First-principles data

We ran HSE06 hybrid DFT on ordered Si0.5Sn0.5 (C2) and found that its shortest distance between two atoms other than H is 2.388 Å.